La3ZrPd12 (P4/mmm, No. 123) was studied in r²SCAN, where its reflectivity at 450 nm equals 52 %, its reflectivity at 550 nm equals 56 %, its reflectivity at 633 nm equals 52 % and its reflectivity at 650 nm equals 51 %.

Within r²SCAN, Ni2Pd8Ag (C2/m, No. 12) is found to have a number of electrons in occupied 3d states per Ni atom of 8.6, a Ni 3d-band center vs. EF (occupied states) of -2.35 eV, a number of electrons in occupied 4d states per Pd atom of 9.3, a Pd 4d-band center vs. EF (occupied states) of -2.58 eV, a number of electrons in occupied 4d states per Ag atom of 9.8 and an Ag 4d-band center vs. EF (occupied states) of -4.33 eV.

La2GeSi3 (Fmmm, No. 69) was studied in r²SCAN, where its number of electrons in occupied 5d states per La atom equals 2.2, its La 5d-band center vs. EF (occupied states) equals -2.55 eV, its number of electrons in occupied 4f states per La atom equals 0.2, its La 4f-band center vs. EF (occupied states) equals -1.29 eV, its number of electrons in occupied 4s states per Ge atom equals 1.3 and its Ge 4s-band center vs. EF (occupied states) equals -8.94 eV.

Within r²SCAN+rVV10, AgS2 (C2/m, No. 12) (at a temperature of 300 K) is found to have a lattice thermal conductivity of 3.3 W/m·K, an isotope-pure lattice thermal conductivity (LTC) of 3.3 W/m·K, a lattice contribution to the thermal conductivity with 100 nm grains of 2.6 W/m·K, a phononic thermal diffusivity of 1.8 mm²/s, a volumetric heat capacity at constant volume of 1.80 MJ/(m³ K) and an anharmonic phonon linewidth as a percentage of phonon frequency (weighted by heat capacity) of 2.6.

Within r²SCAN, Sc4Pd3Al (P4/mmm, No. 123) is found to have an EFG tensor eigenvalue Vzz for Al of -0.90 ×10²¹ V/m², an Al-site field-gradient asymmetry parameter of 0.00, an Al quadrupolar coupling constant CQ (absolute value) of 3.21 MHz and a highest pure quadrupole resonance frequency of aluminum of 0.962 MHz.

Within r²SCAN+U, double perovskite Ca2FeOsO6 (P21/c, No. 14) (at a temperature of 600 K) is found to have a lattice thermal conductivity of 3.0 W/m·K, an isotope-pure lattice thermal conductivity (LTC) of 3.0 W/m·K, a lattice contribution to the thermal conductivity with 100 nm grains of 2.6 W/m·K, a phononic thermal diffusivity of 0.88 mm²/s, a volumetric heat capacity at constant volume of 3.40 MJ/(m³ K) and an anharmonic phonon linewidth as a percentage of phonon frequency (weighted by heat capacity) of 5.3.

Within MS-PBEl, Pt4AgTi5 (Pmmm, No. 47) is found to have a N(E) within ~0.4 eV of EF of 0.992 states/eV per atom.

Within r²SCAN, Ti10CuSn6 (P-31m, No. 162) is found to have a theoretical SOC-corrected band gap of 0.00 eV.

Within r²SCAN shifted to the HSE06 gap + spin-orbit coupling, Ba3Pb(SO4)4 (Pm, No. 6) is found to have a refractive index along the b axis at 589 nm of 1.74, a refractive index for 589 nm light polarised parallel to the a-axis of 1.74 and a refractive index along the c axis at 589 nm of 1.76.

(C4H6O6)(C4H4N2) (P1, No. 1) was studied in r²SCAN+rVV10, where its ΔHf equals -0.5 eV atom⁻¹.

Within PET-OMAD-S (machine-learned potential), InAl5As3P3 (P3m1) (-1% biaxial strain in the (0001) plane) is found to have a lowest zone-center optical phonon frequency (negative if imaginary) of 34.69 1/cm.

Within HSE, a Pd interstitial defect in 4H-SiC (P63mc, No. 186) (remark: further charges may be stable) is found to have a (2+/1+) thermodynamic transition level above the valence band edge of 0.26 eV, a (2+/1+) thermodynamic transition level below the conduction band edge of 2.88 eV, a (1+/0) thermodynamic transition level above the valence band edge of 0.94 eV and a (1+/0) thermodynamic transition level below the conduction band edge of 2.21 eV.